Simulation summary

MoSn3 [P42/mnm, #136] by GGA-PBEsol → cell volume 376.5 Å³, number of atoms in the cell 16, volume per atom 23.53 Å³
ZnSiN2 (zinc silicon nitride) [P3m1, #156] by GGA-PBE → cell volume (Z = 1) 43.15 Å³
RbMgAgTe2 [I-4m2, #119] by PET-OMat-S (machine-learned potential) → cell volume 330.2 Å³, number of atoms in the cell 10
Hf2TaN2 [R-3m, #166] by GGA-PBEsol → cell volume (hexagonal axes) 197.5 Å³, number of atoms in the cell 15